{"formula": "Ca₃CrReSe₇", "sg": "No. 107", "xc": "PET-OMat-S (machine-learned potential)", "cell volume V (24 atoms) [Å³]": 611.5}